Calculations on a Zr$_{i}$ center in cubic perovskite barium zirconate with r2SCAN with HSE06 band edges (remark: further charges may be stable) yield a number of unpaired spins in charge state +4 of 0.00, a number of unpaired spins in charge state +3 of 1, a number of unpaired spins in charge state 0 of 2, a number of unpaired spins in charge state -1 of 3 and a number of unpaired spins in charge state -2 of 0.00.
With r2SCAN with HSE06 band edges, we obtain for Nb on Hf's site in Mg2HfO4 [C2/m] a number of unpaired spins in charge state +1 of 0.00, a number of unpaired spins in charge state 0 of 1 and a number of unpaired spins in charge state -1 of 2.
Calculations on a C$_{O}$ center in As2 Ca1 O6 [No. 162] with r2SCAN with HSE06 band edges (remark: further charges may be stable) yield a number of unpaired spins in charge state +4 of 0.00, a number of unpaired spins in charge state +2 of 0.00, a number of unpaired spins in charge state +1 of 1, a number of unpaired spins in charge state 0 of 0.00 and a number of unpaired spins in charge state -1 of 1.
Calculations on a P$_{S}$ center in Cu1 S2 Sc1 [No. 156] (site 1c at 2/3 1/3 0.14) with r2SCAN with HSE06 band edges yield a number of unpaired spins in charge state 0 of 1 and a number of unpaired spins in charge state -1 of 0.00.
Calculations on a P$_{Zn}$ center in ordered chalcopyrite zinc tin phosphide with r2SCAN with HSE06 band edges yield a number of unpaired spins in charge state +3 of 0.00, a number of unpaired spins in charge state +2 of 1, a number of unpaired spins in charge state +1 of 0.00, a number of unpaired spins in charge state 0 of 1 and a number of unpaired spins in charge state -1 of 0.00.
With r2SCAN with HSE06 band edges, we obtain for a N$_{O}$ center in O2 Rb1 Tm1 [No. 166] a number of unpaired spins in charge state +2 of 1, a number of unpaired spins in charge state +1 of 2, a number of unpaired spins in charge state 0 of 1 and a number of unpaired spins in charge state -1 of 0.00.
With r2SCAN with HSE06 band edges, we obtain for a N$_{O}$ center in Ga1 La1 O5 Sr2 [No. 69] (site 16m at 0 0.15 0.15) a number of unpaired spins in charge state +2 of 1, a number of unpaired spins in charge state +1 of 0.00 and a number of unpaired spins in charge state -1 of 0.00.
With r2SCAN with HSE06 band edges, we obtain for a W$_{Ta}$ center in barium indium tantalate [No. 225] (remark: further charges may be stable) a number of unpaired spins in charge state +1 of 0.00, a number of unpaired spins in charge state 0 of 1 and a number of unpaired spins in charge state -1 of 2.
With r2SCAN with HSE06 band edges, we obtain for Mg on Li's site in Li2PdO2 [Immm] (remark: further charges may be stable) a number of unpaired spins in charge state +1 of 0.00 and a number of unpaired spins in charge state 0 of 1.
Calculations on a Ca$_{Ti}$ center in Ca1 O6 Te1 Ti1 [No. 149] with r2SCAN with HSE06 band edges (remark: further charges may be stable) yield a number of unpaired spins in charge state -1 of 1 and a number of unpaired spins in charge state -2 of 0.00.
Calculations on a Eu$_{Bi}$ center in epsilon-bismuth oxide with r2SCAN with HSE06 band edges yield a number of unpaired spins in charge state 0 of 6 and a number of unpaired spins in charge state -1 of 7.
With r2SCAN with HSE06 band edges, we obtain for Zr on Y's site in Sr6Y2Al4O15 [C2] (remark: further charges may be stable) a number of unpaired spins in charge state +1 of 0.00 and a number of unpaired spins in charge state 0 of 1.
Calculations on F on O's site in wolframite-type MgWO4 [P2/c] (site 4g at 0.28 0.39 0.06) with r2SCAN with HSE06 band edges (remark: further charges may be stable) yield a number of unpaired spins in charge state +1 of 0.00 and a number of unpaired spins in charge state 0 of 1.
With r2SCAN with HSE06 band edges, we obtain for Ir vacancy in IrP3O9 [P-1] (site 1a at 0 0 0) (remark: further charges may be stable) a number of unpaired spins in charge state -2 of 1 and a number of unpaired spins in charge state -3 of 0.00.
Calculations on an O$_{i}$ center in O8 Si1 Zr3 [No. 121] with r2SCAN with HSE06 band edges yield a number of unpaired spins in charge state +1 of 1, a number of unpaired spins in charge state 0 of 0.00 and a number of unpaired spins in charge state -2 of 0.00.
Calculations on a Ce$_{Cd}$ center in Cd1 Mg2 Se4 Zn1 [No. 121] with r2SCAN+rVV10 with HSE06 band edges (remark: further charges may be stable) yield a number of unpaired spins in charge state +1 of 1.